First-principles data

1. rhombohedral ordered SnAs₀.₅P₀.₅ (No. 166): r²SCAN energy above hull 47 meV/atom, cohesive energy 3.21 eV/atom, states at Fermi level 0.31 per eV per atom, unenhanced Sommerfeld coefficient 1.46 mJ/(mol K²), density 6.32 g/cm³, formation energy with spin-orbit coupling -0.011 eV/atom
2. tetragonal Mn₂TaZr (No. 123): r²SCAN energy above hull 153 meV/atom, cohesive energy 5.00 eV/atom, states at Fermi level 0.56 per eV per atom, unenhanced Sommerfeld coefficient 5.24 mJ/(mol K²), density 10.53 g/cm³, formation energy with spin-orbit coupling 0.016 eV/atom
3. orthorhombic Ga₂CuHf (No. 63): r²SCAN energy above hull 48 meV/atom, cohesive energy 4.34 eV/atom, states at Fermi level 0.43 per eV per atom, unenhanced Sommerfeld coefficient 4.04 mJ/(mol K²), density 10.12 g/cm³, formation energy with spin-orbit coupling -0.357 eV/atom
4. tetragonal Sn₄Rh₃NiLa₂ (No. 115): r²SCAN energy above hull 35 meV/atom, cohesive energy 4.92 eV/atom, states at Fermi level 0.69 per eV per atom, unenhanced Sommerfeld coefficient 16.2 mJ/(mol K²), density 8.59 g/cm³, formation energy with spin-orbit coupling -0.727 eV/atom